Calculated properties

cubic Ta-Ru compound TaRu3 in #221; HSE06 hybrid DFT; unit cell volume: 57.20 Å³; number of atoms in the cell: 4
Tutton's salt Rb2Ni(SO4)2·6H2O; r2SCAN+U; unit cell volume (Z = 2): 672.1 Å³; volume per atom: 10.84 Å³
ZrCo6Ge6 in P6/mmm; DFT (PBE); unit cell volume (13 atoms): 172.6 Å³
monoclinic InNbO4 (indium niobium oxide) in #5; DFT (PBEsol); unit cell volume (Z = 8): 580.0 Å³
orthorhombic Nb-Zr-V-Cr compound Nb6ZrV2Cr3 in #65; HSE06 hybrid DFT; unit cell volume (Z = 2): 380.4 Å³
monoclinic AlGaAs2 (aluminum gallium arsenide) in #8; GFN1-xTB (tight binding); unit cell volume: 547.5 Å³; number of formula units Z: 6; volume per atom: 22.81 Å³
orthorhombic F2LiO4Sb3 in #38; DFT (PBEsol); unit cell volume (20 atoms): 311.4 Å³
orthorhombic V-Ga compound V3Ga in #65; MACE-MPA-0 (machine-learned potential); unit cell volume: 109.5 Å³; number of atoms in the cell: 8
monoclinic BO4P in #7; PBE0; unit cell volume (Z = 2): 127.4 Å³
cubic Al-Pb compound AlPb3 in #221; DFT (PBE); unit cell volume: 116.4 Å³; number of atoms in the cell: 4
tetragonal GePtSi in #123; MACE-MPA-0 (machine-learned potential); unit cell volume (12 atoms): 209.9 Å³
rhombohedral Pd-Pt-Ag compound Pd4Pt2Ag in #166; r2SCAN meta-GGA; unit cell volume (hexagonal axes): 321.1 Å³; number of atoms in the cell: 21; volume per atom: 15.29 Å³